Simulation summary

r²SCAN+rVV10 predicts that a-Si0.72Ca0.28O1.316N0.269 (remark: a learned potential made the glass) has a site-averaged Ca Born charge of 2.36 e, a site-averaged N Born charge of -2.07 e, a site-averaged O Born charge of -1.78 e and a site-averaged Si Born charge of 3.12 e.

DFT-PBEsol gives Co4Fe4NiPt (No. 38) (at 5 GPa) a magnetization M of 1.68 μB/atom.

DFT-r2SCAN gives O4ScTa (No. 119) a mh* (harmonic average over directions) of 1.829 m_e.

HSE12s gives Mn2N (No. 194) (+3.6% biaxial strain in the (0001) plane, other dimensions held) (remark: without LO-TO splitting) a highest phonon wavenumber at q = 0 (without LO–TO splitting) of 609 cm-1.

DFT-r2SCAN predicts that InMg2 (No. 59) has a N_5s(EF) of In in states/(eV·In atom) of 0.094 and a N_5p(EF) of In in states/(eV·In atom) of 0.36.

DFT-PBEsol gives TaPO5 (P4/nmm) a lowest optical-branch frequency at the BZ center (negative for an imaginary mode) of 36.81 cm-1, a mean electronic dielectric constant ε∞ of 4.057, a polarization-averaged long-wavelength refractive index of 2.014 and a birefringence (ne − no) of 0.063.

GW (G₀W₀@r²SCAN) predicts that a neutral Zr-on-Ti antisite in ZrTi2O6 (C2) (36-atom cell) has a theoretical largest gap near EF of 6.615 eV and a theoretical energy gap between occupied and unoccupied states of 6.615 eV.

DFT-r2SCAN gives AgLa2RhZn (No. 11) a bandwidth of hyperbolic dispersion of 0.00 eV and an average interband ε₂ between 800 and 2500 nm of 45.

r²SCAN+rVV10 gives PbSe (No. 8) an elastic stiffness constant C11 of 53.1 GPa, an elastic stiffness constant C12 of 8.2 GPa, an elastic stiffness constant C13 of 16.8 GPa, an elastic stiffness constant C22 of 61.7 GPa, an elastic stiffness constant C23 of 36.0 GPa and an elastic stiffness constant C33 of 49.6 GPa.

DFT-r2SCAN gives a dilute boron atom occupying a silicon lattice site (B_Si) in orthorhombic Co2Si (remark: with a chemical potential of -0.96 eV for the replaced atom) an enthalpy of solution from the pure element of 0.47 eV.

r²SCAN with spin-orbit coupling in second variation predicts that BeFe2Ir (No. 74) has an orbital magnetic moment of the most magnetic atom (r2SCAN) of 0.077 μB.

r²SCAN+U predicts that AcFeO6Tc (No. 149) has an energy above the ground-state hull of 62 meV/atom, a volumetric mass density of 6.35 g cm⁻³ and an E_form (SOC) of -2.263 eV per atom.

r²SCAN+U gives Fe2O6Sr3 (No. 167) a ΔHf of -2.49 eV per atom. In experiments on Fe2O6Sr3 (I4/mmm), the formation enthalpy is -684.6 kcal/mol (298 K).

DFT-r2SCAN gives Li3Zn2 (No. 166) a zinc 3d occupation number per atom of 10 and a DOS-weighted average of E − EF over occupied Zn 3d states of -7.22 eV.

DFT-r2SCAN gives BO3PSr3 (No. 194) a wavenumber of the most intense infrared band of 1254 cm-1, an infrared intensity IIR of the strongest IR-active phonon of 3083 km/mol, a combined IR intensity of all vibrational modes of 5746 km/mol and a highest LO frequency of the IR-active modes of 1300 cm-1.

DFT-r2SCAN predicts that Sr2CoN2 (I4/mmm) (at 600 K) has a lattice thermal conductivity κL of 3.6 W/(m·K), an isotopically pure lattice thermal conductivity of 3.6 W/(m·K), a lattice thermal conductivity including grain-boundary scattering (100 nm grains) of 3.0 W/(m·K), a phononic thermal diffusivity of 1.7 mm²/s, a ρc_v of 2.13 MJ/(m³ K) and a heat-capacity-weighted mean anharmonic linewidth relative to frequency (%) of 4.4.

r²SCAN with spin–orbit coupling gives Ag6SiO4(SO4) (I41/amd) (remark: The undoped crystal's own electrons and holes change the coefficient by 10 μV/K or more up to 10¹⁹ per cm³ at 300 K, up to 10²⁰ at 600 K and up to 10²⁰ at 900 K, and the second set's often at heavier doping and lower temperature too. Those values, of which some even have their sign reversed, hang on the gap, and on giving electrons and holes the same relaxation time. r2SCAN usually makes a gap too narrow. HSE06 gives these bands a gap of 0.90 eV) a thermoelectric power of the undoped crystal at 300 K with density-of-states scattering of -181 μV/K, a thermoelectric power of the undoped crystal at 600 K with density-of-states scattering of -141 μV/K and a thermoelectric power of the undoped crystal at 900 K with density-of-states scattering of -131 μV/K.

DFT-r2SCAN predicts that Pt2S2Si (No. 60) has a magnetization M of 0.00 μB/atom.

r²SCAN with spin–orbit coupling gives positive charge carriers (holes) in O3SiSn (No. 148) a S at carrier concentration 1e+18 cm⁻³ and T = 900 K of 535 μV/K, a S at carrier concentration 1e+19 cm⁻³ and T = 900 K of 338 μV/K and a S at carrier concentration 1e+20 cm⁻³ and T = 900 K of 158 μV/K.

DFT-r2SCAN gives Mg4SiSn (No. 166) an electron band mass of 0.28 m_e. Measurements on Mg2Si0.5Sn0.5 (alloy, Fm-3m) find an electron mass of 0.9 m_e (polycrystal, 1.9e+20 carriers per cm³, density-of-states, n-type, Sb-doped, two conduction bands, low-temperature heat capacity).

r²SCAN+rVV10 with HSE06 band edges gives N on S's site in Ge4Se3S (P-1) (remark: further charges may be stable) a number of unpaired spins in charge state 0 of 1 and a number of unpaired spins in charge state -1 of 0.00.

SCAN+rVV10 gives Cs2TlCl3 (Immm) (+1.5% biaxial strain in the (001) plane, other dimensions held) a strain energy of 1.604 meV/atom and an average in-plane stress (tensile positive) of 0.560 GPa.

DFT-r2SCAN gives Cu3Ge18O32 (No. 6) an atomic volume of 10.0 Å3/atom.

r²SCAN shifted to the HSE06 gap predicts that S3Sc2 (No. 15) has a refractive index nb at 589 nm of 2.92, a refractive index at 589 nm nearly parallel to a* of 2.96 and a RI at 589 nm (9° from the c axis) of 3.01.

DFT (LDA) predicts that CoGaMnTi (No. 216) (remark: without LO-TO splitting) has a highest phonon wavenumber at q = 0 (without LO–TO splitting) of 278 cm-1.

r²SCAN+rVV10 gives MnS4Si (No. 12) (remark: without LO-TO splitting) a highest phonon wavenumber at q = 0 (without LO–TO splitting) of 476 cm-1.

PET-OMat-S (machine-learned potential) gives Zn substituting for Cu in RbK3Cu2As2 (Pm) (1 in 8) an energy of substitution of 0.12 eV.

r²SCAN+rVV10 gives Mo2S3Se (No. 156) a heat capacity per unit mass at 300 K of 0.351 J/g·K.

DFT-r2SCAN gives BaPd6Sn4 (No. 187) a B0 of 108 GPa.

DFT-r2SCAN gives GaHfNb2 (No. 63) a bandwidth of hyperbolic dispersion of 0.00 eV and an average interband ε₂ between 800 and 2500 nm of 49.

DFT-r2SCAN gives Zr3FeAl3Ge2 (P-62m) a max. atomic-sphere spin moment ms of 1.52 μB.

DFT-r2SCAN gives the (11-1) surface of SrFeTeO6 (C2) a surface formation energy of 0.85 J m-2.